DFT results

formula & symmetry & functional & result \\
\hline
V2SnC MAX phase & - & r2SCAN meta-GGA & cell volume (Z = 2) 108.2 Å³; volume per atom 13.53 Å³ \\
intermetallic BaAg2Pd & Cmcm & DFT (PBEsol) & cell volume (Z = 4) 380.6 Å³ \\
iron platinum boride (FePtB2) & Amm2 & DFT (PBE) & cell volume (Z = 2) 75.82 Å³ \\
Ag8In2Ga & C2/m & r2SCAN meta-GGA & cell volume 396.9 Å³; number of atoms in the cell 22 \\
gold gallium telluride (AuGaTe2) & I-42d & DFT-LDA & cell volume 457.7 Å³; number of formula units Z 4 \\
intermetallic Mg2ScPd2 & C2/m & HSE06 hybrid DFT & cell volume 177.1 Å³; number of atoms in the cell 10 \\
Sr3FeN3 & P63/m & r2SCAN meta-GGA & cell volume 265.2 Å³; number of atoms in the cell 14; volume per atom 18.94 Å³ \\
Hf2CSb & R-3m & r2SCAN+rVV10 & cell volume (hexagonal axes) 209.2 Å³; number of formula units Z 3; volume per atom 17.43 Å³ \\
Rb3NbSeSTe2 & Cm & HISS & cell volume 638.3 Å³; number of atoms in the cell 16; volume per atom 39.90 Å³ \\
silver zinc scandium selenide (AgZn3ScSe5) & R3m & r2SCAN+rVV10 & cell volume (hexagonal axes, Z = 6) 1346 Å³ \\
Cd3Ga2Si2As4S4 & P-4 & r2SCAN meta-GGA & cell volume (15 atoms) 351.4 Å³; volume per atom 23.43 Å³ \\
lanthanum yttrium aluminum oxide (La2YAl3O9) & Cmmm & DFT (PBEsol) & cell volume 313.9 Å³; number of atoms in the cell 30 \\
intermetallic BaSrAl2 & Amm2 & r2SCAN meta-GGA & cell volume 291.0 Å³; number of formula units Z 2; volume per atom 36.38 Å³ \\
Al2GaAs3 & Cmc21 & DFT (PBE) & cell volume 565.5 Å³; number of formula units Z 4; volume per atom 23.56 Å³ \\
lead zirconium sulfide (PbZrS3) & Pnma & HSE06+D3 & cell volume 449.8 Å³; number of formula units Z 4; volume per atom 22.49 Å³ \\
Ti2AlC & R-3m & r2SCAN meta-GGA & cell volume (hexagonal axes) 346.3 Å³; number of atoms in the cell 24 \\
intermetallic La2NiPdZn & Imm2 & r2SCAN meta-GGA & cell volume 216.8 Å³; number of atoms in the cell 10 \\
Ti3GeC2 MAX phase & - & HSEsol & cell volume (12 atoms) 142.2 Å³ \\
BaTi2P2O & P4/mmm & r2SCAN meta-GGA & cell volume 114.1 Å³; number of formula units Z 1 \\
CoNi2Zn2P2S2 & Amm2 & r2SCAN+rVV10 & cell volume 547.2 Å³; number of atoms in the cell 36 \\
Cu4TeS3 & Pmn21 & r2SCAN+rVV10 & cell volume 297.6 Å³; number of atoms in the cell 16; volume per atom 18.60 Å³ \\
RbCsPtC2 & P3m1 & DFT-LDA & cell volume 128.0 Å³; number of formula units Z 1; volume per atom 25.61 Å³ \\
B10N8AsP & C222 & PET-OMat-S (machine-learned potential) & cell volume 281.1 Å³; number of atoms in the cell 40 \\
NbOI2 & C2 & r2SCAN meta-GGA & cell volume 457.9 Å³; number of formula units Z 4; volume per atom 28.62 Å³ \\